compound, symmetry, case, method, remark, result, experiment
Cu₂CeSrSi₂, "P3̄m1, No. 164", -, r²SCAN, -, V/N 20.9 Å^3/atom, -
Cd2HgAsI3, Pm, -, r²SCAN, -, direction-averaged hole mass mh (harmonic mean) 0.672 m0, -
SnPdSe₄, "C2/m, No. 12", -, r2SCAN+rVV10, -, electric field gradient Vzz at Sn -3.11 ×10²¹ V/m²; electric field gradient asymmetry η at the tin nucleus 0.51, -
FeScSb, "P6₃mc, No. 186", magnetic ordering: ferromagnetic, HSE, -, net magnetic moment μ 0.68 μB per atom, -
CsTlSe₂O₈, "R3̄, No. 148", -, r²SCAN, -, "cesium 5p occupation number per atom 6.0; cesium 5p band centre (filled states only, valence band top at zero) -5.05 eV; thallium 6s occupation number per atom 0.7; thallium 6s band centre (filled states only, valence band top at zero) -5.53 eV; thallium 6p occupation number per atom 0.7; thallium 6p band centre (filled states only, valence band top at zero) -4.04 eV", -
Nb₄SnBa₆O₁₈, "R3̄m, No. 166", "oxygen vacancy (V_{O}), Wyckoff position 18h (0.16, 0.84, 0.53)", r2SCAN with HSE06 band edges, further charges may be stable, E(2+/+) - E_VBM 3.55 eV; E(+/0) - E_VBM 4.03 eV, -
Mg₁₁Ba₆F₃₄, "P1̄, No. 2", -, r²SCAN, -, electron effective mass me* at 17° to [11̄1] 0.50 m0; electron effective mass me* at 14° to [101̄] 0.52 m0; electron effective mass me* at 14° to [011] 0.55 m0, -
K₂Cu(C₂O₄)₂·4H₂O, "P2₁/c, No. 14", -, r2SCAN+U+rVV10, -, abs(CQ) for Cu 53.1 MHz; highest ν_NQR(Cu) 27.1 MHz, -
LiBaB3S6, Cc, -, r²SCAN, -, largest ωLO among the polar modes 957 cm-1, -
sodalite-type ZnO, -, -, r²SCAN, -, computed VBM–CBM gap 1.38 eV, ZnO (P63mc): band gap = 3.3 eV (298 K)
Sr(XeF2)3(PF6)2, C2/m, -, r2SCAN+rVV10, -, distance to the convex hull 0.0 meV/atom; cohesive energy of the solid 3.30 eV atom⁻¹; volumetric mass density 3.92 g/cm^3; formation energy with SOC -2.270 eV atom⁻¹, -
Nb₄CsBr₁₁, "Pmma, No. 51", "sulfur-for-bromine substitution (S_{Br}), crystallographic position 4j, x/a = 0.09, y/b = 0.5, z/c = 0.22", r2SCAN+rVV10 with HSE06 band edges, -, number of unpaired spins in charge state +1 0.00; number of unpaired spins in charge state 0 1, -
ZnAgPS₄, "Pna2₁, No. 33", "sulfur on the zinc site (S_{Zn}), defect formation energy minimized over growth conditions", r2SCAN with HSE06 band edges, -, ΔHf (EF = E_VBM + Eg/2) 1.34 eV, -
YTi2N3, I4/mmm, at 4.5 GPa, r²SCAN, -, lowest optical-branch frequency at the BZ center (negative for an imaginary mode) 195.4 cm-1, -
Ca2ZnP2, Cmc21, at 600 K, r²SCAN, -, third-order force as a percentage of the second-order force for classical thermal displacements 25; four-phonon percentage of the total scattering rate of heat-carrying phonons 12; coherences' conductivity κC as a percentage of total lattice thermal conductivity 18, -
V2Cu2C, R-3m, -, PET-OMat-S (machine-learned potential), -, lowest optical-branch frequency at the BZ center (negative for an imaginary mode) 94.53 cm-1, -
AuGaTe, P21/c, -, r2SCAN+rVV10 and r2SCAN, -, frequency of the most intense IR-active phonon 186 cm-1; integrated IR intensity (strongest peak) 114 km/mol; total infrared absorption intensity 536 km/mol; largest ωLO among the polar modes 251 cm-1, -
cubic HoTl(100)/tetragonal Fe₂B(001) interface, -, -, r2SCAN+rVV10, -, interface separation energy 4.69 J/m2; shortest nearest-neighbour distance across the interface 2.70 Å; interfacial contact potential -2.08 eV, -
Na₂Ca₂SbBi, "P4mm, No. 99", -, r²SCAN, -, lowest optical-branch frequency at the BZ center (negative for an imaginary mode) -42.50 cm-1; mean clamped-ion dielectric constant 6.814; static refractive index n(0) averaged over directions 2.610, -
Mg₂SrS₃, "P3̄m1, No. 164", -, r²SCAN, -, "sulfur 3p occupation number per atom 5.5; sulfur 3p band centre (filled states only, valence band top at zero) -1.81 eV", -
B-terminated W₂B(001) (CuAl2 structure) covered by W(110), -, -, r2SCAN+rVV10, -, work of interfacial separation per unit area 5.65 J/m2; adhesion work (no more than twice the surface energy of the metal) 5.65 J/m2; angle of contact 64 °; equilibrium interface separation deq 1.51 Å, -
BaBiO₄B, "Pnma, No. 62", -, r²SCAN, -, compliance coefficient S11 (0 K) 19.3 1/TPa; compliance coefficient S22 (0 K) 5.68 1/TPa; compliance coefficient S33 (0 K) 16.7 1/TPa; compliance coefficient S12 (0 K) -0.81 1/TPa; compliance coefficient S13 (0 K) -8.16 1/TPa; compliance coefficient S23 (0 K) -1.63 1/TPa, -
ZnMg₂Se₂S, "Cmc2₁, No. 36", magnesium vacancy (V_{Mg}), r2SCAN with HSE06 band edges, -, "ZPL of the conduction-band-to-defect transition (initial charge state -1) 1.60 eV; reorganisation energy λ for electron capture by a centre of charge -1 0.48 eV; mean phonon energy ħω for electron capture at q = -1 29 meV; lower bound on the electron–phonon coupling strength (Huang–Rhys S) for electron capture at defect charge -1 16.8; classical NMP barrier (e⁻ capture, initial charge state -1) 0.64 eV; photoluminescence peak energy for radiative recombination of a conduction-band electron with the defect in charge state -1 1.11 eV", -
Ti₅Zr, "C2/c, No. 15", -, r²SCAN, -, shear modulus μ 55.9 GPa; tensile modulus 142 GPa; Poisson's ratio 0.27; volumetric mass density 5.03 g/cm^3; bulk modulus (K) 99.8 GPa; universal anisotropy index A^U 0.24, -
ZrScN₂, "P4/mmm, No. 123", "neutral nitrogen vacancy (V_{N}), 1b position, fractional coordinates (0, 0, 0.5), nitrogen-rich conditions", r²SCAN, -, formation energy without structural relaxation 4.48 eV; change in net magnetic moment 0.0 Bohr magnetons, -
γ-In2Se3, P61, -, HSE, -, computed minimum vertical gap between the valence and conduction bands 1.95 eV, band gap = 1.81 eV (γ)
Zn₃TiHf₂, "P4/mmm, No. 123", -, r²SCAN, -, shear modulus μ 55.6 GPa; tensile modulus 145 GPa; Poisson's ratio 0.31; volumetric mass density 9.89 g/cm^3; bulk modulus (K) 125 GPa; universal anisotropy index A^U 2.3, -
C7H3BaNO4, C2/c, -, r2SCAN+rVV10, -, "hole effective mass at 4° from the a axis 9.2 m0; m*h,b 14 m0", -
Cs2CrPu3O12, R-3m, -, r²SCAN, -, V/N 17.0 Å^3/atom, -
MoCdTeO₆, "P4̄2₁m, No. 113", -, HSEsol, -, cell length a 5.226 Å; c-axis length 9.042 Å, a = 5.284 Å (tetragonal)
Ba₂V₀.₂₅Fe₀.₇₅O₄, "P2₁/c, No. 14", statistically disordered mixed crystal, r2SCAN+U, -, V/N 17.2 Å^3/atom, -
filled skutterudite Fe₄KSb₁₂, -, "double counting: fixed, kelvin: 600", PBEsol+DMFT at 600 K with a fixed double counting, -, share of the density of states projected onto magnetic ions at the poorer gap edge in dynamical mean-field theory (0 if there is no gap or a wide band sets it) 0.00 %, -